Computed values

When the (210) surface of MnCoP (Pnma) (ending in P over Mn) is calculated with r²SCAN, the m$_{loc}$ of the uppermost Mn sites is 3.49 μB.
We ran r²SCAN on the (001) surface of CuAu2F8 (P21/c) (ending in half a plane of Au2F6 over F) and found that its m$_{loc}$ of the uppermost Cu sites is 0.75 μB.
We ran r²SCAN on the (110) surface of BaGd2O4 (Fd-3m) (ending in half a plane of Gd over O) and found that its m$_{loc}$ of the uppermost Gd sites is 6.69 μB.
When triclinic Ba$_3$Mo$_2$O$_{18}$P$_4$ (01$\bar{1}$) (P$\bar{1}$, no. 2) (terminated by O (out of BaO$_2$P), with O, BaOP (out of BaO$_2$P) and 2 O beneath) is calculated with r2SCAN+U, the m$_{loc}$ of the uppermost Mo sites is 0.41 μB.
When the (110) surface of Ti2ON (P4/mmm) (ending in Ti2ON over Ti2ON) is calculated with r²SCAN, the m$_{loc}$ of the uppermost Ti sites is 0.14 μB.
When the (10-10) surface of 4H-SrMnO3 (P63/mmc) (ending in half a plane of Sr2O2 over 2 O) is calculated with r2SCAN+U, the m$_{loc}$ of the uppermost Mn sites is 2.42 μB.
When hexagonal Fe$_6$Ge$_6$Nb (10$\bar{1}$1) (P6/mmm, no. 191) (terminated by 2 Ge, with 3 Fe beneath) is calculated with r²SCAN, the m$_{loc}$ of the uppermost Fe sites is 2.77 μB.
When monoclinic MnNbS$_5$ (201) (P2$_1$/m, no. 11) (terminated by half a plane of S, with 2 S, half a plane of S and S beneath) is calculated with r2SCAN+rVV10, the m$_{loc}$ of the uppermost Mn sites is 3.01 μB.
We ran r²SCAN on AlB$_6$Cr$_4$ MAB phase (010) (terminated by half a plane of Al, with Cr beneath) and found that its m$_{loc}$ of the uppermost Cr sites is 1.23 μB.
We ran r²SCAN on the (101) surface of CuIr2O6 (P42/mnm) (ending in half a plane of Cu over O) and found that its m$_{loc}$ of the uppermost Cu sites is 0.22 μB.
We ran r²SCAN on orthorhombic Al$_2$CuF$_2$O$_7$Si$_2$ (010) (Pnma, no. 62) (F-terminated, with Al beneath) and found that its m$_{loc}$ of the uppermost Cu sites is 0.70 μB.
When tau-boride Al$_3$B$_6$Co$_{20}$ (100) (terminated by half a plane of Al, with B beneath) is calculated with r²SCAN, the m$_{loc}$ of the uppermost Co sites is 1.87 μB.
When the (100) surface of kosmochlor (CrNaO$_6$Si$_2$) (terminated by half a plane of NaCr, with O beneath) is calculated with r2SCAN+U, the m$_{loc}$ of the uppermost Cr sites is 2.26 μB.
When cubic Laves phase Co$_2$Zr (100) (terminated by half a plane of Zr, with 2 Co beneath) is calculated with r²SCAN, the m$_{loc}$ of the uppermost Zr sites is 0.36 μB and the m$_{loc}$ of the uppermost Co sites is 1.56 μB.